1. Sc5As4Se in No. 160: DFT-r2SCAN rigidity modulus 61 GPa, Young's modulus of elasticity 148 GPa
2. zinc aluminum chromium selenide (Zn2AlCr3Se8) in No. 166: DFT-r2SCAN C11 135 GPa, C12 52.3 GPa, C13 44.9 GPa, C33 143 GPa, C44 34.8 GPa, C14 9.5 GPa
3. BaYCuSi3 in Fmmm: DFT-r2SCAN 5p orbital population per Ba atom (occupied states) 6.0, occupied Ba 5p band centre relative to E_F -13.29 eV, 4d orbital population per Y atom (occupied states) 2.1, occupied Y 4d band centre relative to E_F -2.26 eV, 3d orbital population per Cu atom (occupied states) 9.7, occupied Cu 3d band centre relative to E_F -3.52 eV
4. La2AgGaS5 in Cmc21, at 300 K: DFT-r2SCAN phonon thermal conductivity along the a axis 1.4 W/(m K), κ_L along b 0.73 W/(m K), lattice part of the thermal conductivity along c 0.80 W/(m K)
5. Y3Mg3Pd2Cu intermetallic in No. 189: DFT-r2SCAN first-neighbor distance r(Mg–Cu) 2.68 Å, first-neighbor distance r(Mg–Pd) 2.91 Å, first-neighbor distance r(Y–Pd) 3.00 Å
6. copper iron chloride (CuFeCl5) in No. 2: r²SCAN+U+rVV10 electron effective mass 1.70 mₑ
7. Sr3MgSb2O9 in No. 164, hole carriers: HSE06+SOC highest power factor normalised by the relaxation time at 300 K 30 ×10¹⁰ W/(m K² s), highest power factor normalised by the relaxation time at 600 K 55 ×10¹⁰ W/(m K² s), highest power factor normalised by the relaxation time at 900 K 68 ×10¹⁰ W/(m K² s)
8. palladium niobium iodide (PdNbI6) in No. 12: r²SCAN+rVV10 shifted to the HSE06 gap principal refractive index at 589 nm (7° from a) 3.10, refractive index n along [010] at λ = 589 nm 3.05, refractive index approximately perpendicular to (001) at a wavelength of 589 nm 3.69
9. cesium samarium selenide (CsSmSe4) in No. 125: r²SCAN+rVV10 electron effective mass 0.49 mₑ
10. GaCr(BO3)2 in No. 148, at 300 K: r²SCAN+U upper cut-off frequency enclosing 50% of the integrated spectral thermal conductivity κ(ω) for 100 nm grains 147 cm⁻¹, upper cut-off frequency enclosing 90% of the integrated spectral thermal conductivity κ(ω) for 100 nm grains 329 cm⁻¹
11. CsRe2N5 in P321: HSEsol calculated bandgap energy 1.40 eV
12. yttrium thallium selenide (YTlSe2) in No. 194: DFT-PBEsol elastic-constant Debye temperature T_D 207.5 K